Computed values

LAK run on monoclinic PbCd3SeS3 (Cm, no. 8) (remark: doubtful: it includes the strain energy of another functional's geometry) finished: formation energy per atom = -0.80 eV atom⁻¹
LAK run on tetragonal BSi2Bi (I-42d, no. 122) (remark: doubtful: it includes the strain energy of another functional's geometry) finished: formation energy per atom = 0.41 eV atom⁻¹
LDA run on Nb2Se3Te (P-6m2) (remark: doubtful: it includes the strain energy of another functional's geometry) finished: formation energy per atom = -0.76 eV atom⁻¹
r²SCAN run on orthorhombic YFeCo (Imma, no. 74) finished: formation energy per atom = -0.07 eV atom⁻¹
optB88-vdW run on Ti7NbC4 (R3m) finished: formation energy per atom = -0.70 eV atom⁻¹
GGA-PBEsol run on Cd7S2Se2Te3 (C2/m) finished: formation energy per atom = -0.37 eV atom⁻¹
r²SCAN run on orthorhombic La2Zn2Ge3 (Cmcm, no. 63) finished: formation energy per atom = -0.63 eV atom⁻¹
r²SCAN run on orthorhombic YCu2Ag2Zn2 (Imm2, no. 44) finished: formation energy per atom = -0.18 eV atom⁻¹
r²SCAN run on orthorhombic Fe5Ga3Sn2 (Cmcm, no. 63) finished: formation energy per atom = 0.03 eV atom⁻¹
r²SCAN run on Ti6CrCo5 (Cmmm) finished: formation energy per atom = -0.32 eV atom⁻¹
r2SCAN+U run on monoclinic Rb3K2PuO6 (C2/m, no. 12) finished: formation energy per atom = -2.07 eV atom⁻¹
BEEF-vdW run on cubic IrRhAl2 (Fm-3m, no. 225) (remark: doubtful: it includes the strain energy of another functional's geometry) finished: formation energy per atom = -1.02 eV atom⁻¹
GGA-PBEsol run on Ag2HgGeSe2Te2 (Fmm2) finished: formation energy per atom = -0.10 eV atom⁻¹
MACE-MPA-0 (machine-learned potential) run on Zn2SnSe4 (I-4) finished: formation energy per atom = -0.54 eV atom⁻¹
r²SCAN run on tetragonal ordered Ba0.5Sr0.5H2 (P4/mmm, no. 123) finished: formation energy per atom = -0.60 eV atom⁻¹
HSE run on AgMg2AlTe4 (I-42m) finished: formation energy per atom = -0.77 eV atom⁻¹
r²SCAN run on orthorhombic CsKPbO3 (Cmcm, no. 63) finished: formation energy per atom = -1.37 eV atom⁻¹
GGA-PBEsol run on Zn4Al3 (P63/m) finished: formation energy per atom = 0.06 eV atom⁻¹
r²SCAN run on tetragonal Y8Ge5Se (I-4, no. 82) finished: formation energy per atom = -1.11 eV atom⁻¹
r²SCAN run on trigonal BaCu2GeS4 (P3_121, no. 152) finished: formation energy per atom = -0.97 eV atom⁻¹
HSEsol run on jeppeite (potassium hexatitanate) (C2/m, no. 12) finished: formation energy per atom = -3.15 eV atom⁻¹
MACE-MPA-0 (machine-learned potential) run on AgAuAl2 (P-1), 2 + 2 superlattice finished: formation energy per atom = -0.22 eV atom⁻¹
rVV10+SOC run on tetragonal SnCdSe2 (P-4m2, no. 115) finished: formation energy per atom = -0.36 eV atom⁻¹
r²SCAN run on GeCO4 (I-4) finished: formation energy per atom = -1.40 eV atom⁻¹